First-principles data

crystal	space group	method	remark	result
ScAuSi	F-43m	r2SCANh	-	cell volume V 232.1 Å³; number of formula units Z 4; volume per atom 19.34 Å³
calcium silver germanide (CaAg2Ge)	R-3m	PET-OMAD-S (machine-learned potential)	-	volume of the conventional unit cell (hexagonal axes) 247.3 Å³; number of atoms in the cell 12
Ge2S2SnTe	P3m1	DFT-r2SCAN	-	cell volume (6 atoms) 149.7 Å³
TaRh2Ir	I4/mmm	DFT-r2SCAN	-	volume of the conventional unit cell (8 atoms) 117.2 Å³
copper indium aluminum oxide (Cu2InAlO4)	C2/m	DFT-PBEsol	-	unit-cell volume 187.7 Å³; number of atoms in the cell 16
RhNiHg2 intermetallic	P4/mmm	MACE-MPA-0 (machine-learned potential)	doubtful: it relaxed to a cell whose proportions differ from the given one's by over 8%	cell volume (Z = 1) 66.86 Å³
SrGa12O19	P63mc	DFT-HSE06	-	unit cell volume 665.0 Å³; number of formula units Z 2
Ca2YPt9	R-3m	DFT-r2SCAN	-	unit-cell volume (hexagonal axes, Z = 3) 658.8 Å³; volume per atom 18.30 Å³
zinc nickel manganese oxide (ZnNiMn3O8)	R-3m	r2SCAN+U	-	unit-cell volume (hexagonal axes, 39 atoms) 423.9 Å³; volume per atom 10.87 Å³
TaAl intermetallic	P4/mmm	DFT-PBE	-	unit cell volume (Z = 1) 33.64 Å³
K2NiF4-type Ba2O4Zr	-	r2SCANh	-	cell volume 235.9 Å³; number of formula units Z 2
AuS2Sb	Pm	rev-vdW-DF2	-	cell volume V 105.7 Å³; number of formula units Z 1
CaO6PbSnTi	I-4	DFT-PBE	-	cell volume (20 atoms) 254.6 Å³; volume per atom 12.73 Å³
GeS2	Ibam	DFT (LDA)	-	volume of the conventional unit cell 284.3 Å³; number of atoms in the cell 12
Bi2Te3	R-3c	DFT (LDA)	-	unit cell volume (hexagonal axes, 30 atoms) 1100 Å³
scandium tin selenide (Sc2SnSe5)	P-1	r2SCAN+rVV10	-	cell volume V 824.3 Å³; number of atoms in the cell 32
lutetium yttrium aluminum oxide (LuYAl2O6)	R32	MACE-MPA-0 (machine-learned potential)	-	cell volume (hexagonal axes, Z = 3) 305.5 Å³; volume per atom 10.18 Å³
scandium tantalum nitride (Sc2Ta2N)	I4122	DFT-r2SCAN	-	unit cell volume 1036 Å³; number of formula units Z 12
SbBN2	P-6m2	rev-vdW-DF2	-	cell volume V 48.57 Å³; number of atoms in the cell 4; volume per atom 12.14 Å³
zirconium copper silicide (ZrCuSi)	P-6m2	TM	doubtful: it relaxed to a cell whose proportions differ from the given one's by over 8%	volume of the conventional unit cell 46.13 Å³; number of formula units Z 1; volume per atom 15.38 Å³
cubic FeSbV	-	MS2	-	volume of the unit cell (Z = 4) 188.4 Å³
Nb3V3Rh2	R32	DFT-r2SCAN	-	unit cell volume (hexagonal axes) 366.2 Å³; number of atoms in the cell 24
NS2	Im-3	PET-OMat-S+D3(BJ) (machine-learned potential)	-	conventional cell volume (36 atoms) 723.5 Å³; volume per atom 20.10 Å³
calcium zinc silicide (Ca2ZnSi3)	P6/mmm	DFT-r2SCAN	-	unit cell volume (Z = 2) 248.8 Å³